{"compound": "Al4Se3S", "space_group": "P3m1", "method": "PET-OMat-S+D3(BJ) (machine-learned potential)", "volume of the unit cell [Å³]": 189.9, "number of formula units Z": 1, "volume per atom [Å³]": 23.74}